DFT results

At the DFT (r2SCAN) level, Fe₃SnZr₂ (No. 194) shows a mean Bader basin volume (Zr) of 15.3 Å³, a mean Bader basin volume (Fe) of 15.5 Å³ and a mean Bader basin volume (Sn) of 21.7 Å³.
At the r2SCAN with HSE06 band edges level, the B vacancy in cristobalite-like boron orthophosphate (growth conditions most conducive to defect formation) (remark: further charges may be stable) shows a formation energy with Fermi level at valence band top (charge +1) of 3.49 eV, a formation energy with Fermi level at valence band top (charge 0) of 5.77 eV, a formation energy with Fermi level at valence band top (charge -2) of 12.19 eV and a formation energy with Fermi level at valence band top (charge -3) of 17.95 eV.
According to DFT (r2SCAN), InMg₄ (No. 87) has a unscreened plasma energy of free electrons of 7.39 eV, a least unscreened plasma energy over polarisations of 7.32 eV, a lowest plasmon of 11.39 eV, a plasmonic quality −ε1/ε2 at 633 nm of 2.4, a sunlight absorbed by an opaque piece of 13 % and a daylight through a 10 nm film of 19 %.
According to DFT (r2SCAN), Cr₄Si₃ (No. 33) has an energy of formation of -0.19 eV per atom.
At the r2SCAN+rVV10 level, Li₄Sb₄Sr₃ (No. 71) shows a resistivity times mean free path along worst axis of 958 ×10⁻¹⁶ Ω m².
At the DFT (r2SCAN) level, CaO₆Sr₂Te (No. 14) (at T = 600 K) shows a median free path (heat carriers) of 13 nm, a median speed (heat carriers) of 3.2 km/s and a median lifetime (heat carriers) of 4.0 ps.
At the r2SCAN+D3(BJ) level, 3R-molybdenum(IV) selenide (No. 160) (-0.75% [11-20] uniaxial strain) shows a lowest optical phonon at the zone centre (negative if imaginary) of 170.9 cm⁻¹.
At the r2SCAN+rVV10 level, Pd3As2S8 (P-3m1) shows a band centre from the valence band top (filled shells, S 3p) of -2.94 eV.
At the DFT (r2SCAN) level, Ge₃La₂Pd (No. 25) shows a states at the Fermi level of 0.32 per eV per atom.
At the r2SCAN shifted to the HSE06 gap level, HfInO₆Sb (No. 163) shows an onset of direct absorption at 1 per μm of 4.12 eV, a calculated onset above band gap of 0.14 eV, an onset of direct absorption at 10 per μm of 5.44 eV, a direct absorption at 589 nm of 0.00 per μm and an efficiency of an ideal solar cell 0.5 μm thick by direct absorption of 0.0 %.
At the r2SCAN+U level, a random solid solution of (FeₓIn₁₋ₓ)₂O₃ (x = 0.625) (No. 167) shows a mean sizes of spin moments in atomic spheres (Fe) of 3.92 μB and a mean sizes of spin moments in atomic spheres (O) of 0.08 μB.
According to DFT (r2SCAN), V2Fe3Ru3 (R3m) has a plasma frequency of 3.10 eV, a rms Fermi velocity of 4.94 ×10⁵ m/s, a resistivity times mean free path of 26.2 ×10⁻¹⁶ Ω m², a lowest plasma frequency of 3.07 eV, a highest plasma frequency of 3.12 eV and a resistivity times mean free path along best axis of 26.0 ×10⁻¹⁶ Ω m².
At the DFT (r2SCAN) level, KO₂Sc (No. 166) (at T = 300 K) shows a median free path (heat carriers) of 16 nm, a median speed (heat carriers) of 4.0 km/s and a median lifetime (heat carriers) of 4.4 ps.
At the r2SCAN + spin-orbit coupling level, Hf6Co7Al16 (Fm-3m) shows a spin magnetisation of 0.18 T.
According to r2SCAN+rVV10, Cd₂Fr₂S₃ (No. 12) has a mean Bader charge (Fr) of 0.80 e, a mean Bader charge (Cd) of 0.87 e and a mean Bader charge (S) of -1.12 e.
At the DFT (r2SCAN) level, FeGeSe (No. 14) shows a field gradient Vzz (Se) of 15.7 ×10²¹ V/m² and a field gradient's asymmetry (Se) of 0.44.